Calculated properties

| compound | symmetry | functional | remark | result |
|---|---|---|---|---|
| CaCd$_2$ClHHg$_2$O$_5$ | No. 186 | HSE06+D3 | - | net magnetic moment 0.00 μB per formula unit |
| Sb$_4$Se$_3$Te$_3$ | No. 8 | r²SCAN+rVV10 | - | magnetic moment 0.00 μB per formula unit |
| Fe$_{13}$Pt$_3$ intermetallic | No. 221 | r²SCAN | - | magnetic moment 39.01 μB/formula unit |
| SrAg$_4$Cd intermetallic | No. 187 | GGA-PBEsol | - | total magnetic moment 0.00 μB per formula unit |
| molybdenum rhenium aluminum boride MoRe$_3$Al$_2$B$_4$ | No. 38 | HSE | - | net moment 0.00 μB/formula unit |
| Sc$_2$Al intermetallic | No. 194 | r²SCAN | the magnetic order is undecided | total spin moment 0.79 μB per formula unit |
| sodium vanadium oxide Na$_5$V$_3$O$_8$ | No. 1 | r²SCAN | - | total magnetic moment 4.0 μB/formula unit |
| KBa2CuO4 | I4/mmm | r²SCAN | - | total magnetic moment 0.00 μB per formula unit |
| LaCu$_3$Ga$_2$ intermetallic | No. 65 | r²SCAN | - | net magnetic moment 0.00 μB per formula unit |
| As$_4$Be$_8$Si | No. 119 | r²SCAN | - | total magnetic moment per formula unit 0.00 μB |
| Ca2CrNbO6 | P21/c | r²SCAN+U | - | total spin moment per formula unit 0.00 μB |
| calcium yttrium silver oxide CaY$_2$Ag$_2$O$_5$ | No. 12 | r²SCAN | - | magnetic moment 0.00 μB per formula unit |
| Cu$_2$Ag intermetallic | No. 139 | r²SCAN | - | net moment 0.00 μB/formula unit |
| CuC2N2Se2 | P-1 | TASK | another spin order may be lower | total magnetic moment 1.00 μB/formula unit |
| iron iridium phosphide FeIrP | No. 38 | RPBE | another spin order may be lower | total magnetic moment 2.09 μB/formula unit |
| CeMg4Rh2 | P42/mnm | r²SCAN | - | total spin moment per formula unit 0.00 μB |